Computed values

At the DFT (r2SCAN) level, monoclinic K<sub>3</sub>PuO<sub>4</sub>(OH)<sub>2</sub>·2H<sub>2</sub>O [P2<sub>1</sub>/c, #14] shows a volume of the unit cell (36 atoms) of 433.8 Å³ and a volume per atom of 12.05 Å³.
At the DFT (r2SCAN) level, RbGaBr3 [C2/m] shows a unit-cell volume (Z = 4) of 741.6 Å³.
According to DFT (r2SCAN), Y2MnNi3Ga4 [P-4m2] has a unit-cell volume of 165.5 Å³, a number of formula units Z of 1 and a volume per atom of 16.55 Å³.
At the PET-OMat-S (machine-learned potential) level, tetragonal BiIn<sub>2</sub>Ni<sub>4</sub>SbTi<sub>4</sub> [I-4, #82] shows a unit cell volume (24 atoms) of 427.8 Å³.
At the DFT-PBE level, hcp Co shows a conventional cell volume (2 atoms) of 21.67 Å³ and a volume per atom of 10.84 Å³.
According to PET-OMat-S (machine-learned potential), cubic In<sub>2</sub>Sn [Fm-3m, #225] has a unit cell volume of 385.6 Å³, a number of formula units Z of 4 and a volume per atom of 32.13 Å³.
According to r2SCAN+U, Zn2Ni2O5 [C2/m] has a cell volume V of 359.3 Å³ and a number of atoms in the cell of 36.
At the DFT (r2SCAN) level, cubic Ni<sub>2</sub>Sr [Fd-3m, #227] shows a unit cell volume of 397.7 Å³ and a number of formula units Z of 8.
According to DFT (r2SCAN), Pt8Cu5Al2 [I4/m] has a cell volume V of 417.3 Å³, a number of atoms in the cell of 30 and a volume per atom of 13.91 Å³.
According to DFT (r2SCAN), trigonal Sb<sub>5</sub>Te<sub>4</sub> [P-3m1, #164] has a cell volume V of 290.5 Å³ and a number of atoms in the cell of 9.
According to DFT (LDA), rhombohedral CdTe<sub>2</sub>Zn [R3m, #160] has a conventional cell volume (hexagonal axes) of 358.2 Å³ and a number of formula units Z of 3.
According to DFT-PBE, monoclinic Ag<sub>2</sub>Cu<sub>3</sub>PdSn<sub>2</sub> [Pm, #6] has a unit cell volume of 132.5 Å³ and a number of atoms in the cell of 8.